Calculated properties

[optPBE-vdW] Ag2HgSnS2Se2 (P1): unit cell volume = 220.0 Å³, number of formula units Z = 1
[r2SCAN] Cs4NiFe3O8 (P-4): volume of the conventional unit cell = 290.7 Å³, number of atoms in the cell = 16
[r2SCAN] Ti3CdC2 MAX phase: unit cell volume = 160.1 Å³, number of formula units Z = 2
[r2SCAN] Zr5CuBi3 (P63/mcm): cell volume (Z = 2) = 394.0 Å³